Simulation summary

BaP₈ (space group #2) was studied in diffusion Monte Carlo on cohesion (with LDA's fixed nodes), where its cohesive energy E_coh from diffusion quantum Monte Carlo equals 3.55 eV/atom.
NaPO3 (space group P-1) was studied in diffusion Monte Carlo on cohesion (with LDA's fixed nodes), where its cohesive energy E_coh from diffusion quantum Monte Carlo equals 4.99 eV/atom.